Calculated properties

- orthorhombic YAuAl2 (space group Cmcm, No. 63): r²SCAN second-order elastic constant C44 53.7 GPa, second-order elastic constant C55 90.3 GPa, second-order elastic constant C66 61.2 GPa
- (100)-oriented inverse spinel MgIn2O4 surface (space group P4_122, No. 91), outermost layer half a layer of O, subsurface half a layer of In, half a layer of O and MgIn3O4: r²SCAN outward relaxation of surface O atoms relative to the slab center 0.01 angstrom
- NbWRuNi5 (space group Pmm2): r²SCAN cell parameter a 3.634 angstrom, b-axis length 3.751 angstrom, cell length c 7.237 angstrom, theoretical density 11.30 g/cm3, mean nearest-neighbour (NN) spacing 2.542 angstrom, minimum first-shell coordination distance d_min of Ni 2.498 angstrom
- tetragonal V2Pt9Zn (space group P4/mmm, No. 123): r²SCAN absolute value of eQV_zz/h at the zinc nucleus 2.74 MHz, position of the highest-frequency peak in the zinc NQR spectrum 0.822 MHz
- tetragonal Ca4GaP (space group P4/mmm, No. 123): PBEsol (remark: doubtful) electrical resistivity at 300 K 104.7 μΩ-cm
- Cu6CrO8 (space group Pm-3): r2SCAN+U absolute value of eQV_zz/h at the chromium nucleus 2.97 MHz, position of the highest-frequency peak in the chromium NQR spectrum 1.48 MHz, O-site Vzz 1.63 ×10²¹ V/m², EFG asymmetry parameter η at the O site 0.65, absolute value of eQV_zz/h at the oxygen nucleus 1.01 MHz, position of the highest-frequency peak in the oxygen NQR spectrum 0.283 MHz
- monoclinic In3UBr2Cl6 (space group C2/m, No. 12): r2SCAN+U electron effective mass at 11° from [10−1] 0.35 m_0, conduction-band effective mass along b 0.76 m_0, electron effective mass in a direction tilted 32 degrees from the perpendicular to the ab plane 5.1 m_0
- tetragonal SrPd2P2 (space group P4/mmm, No. 123): r²SCAN interband ε2 averaged over 800–2500 nm 25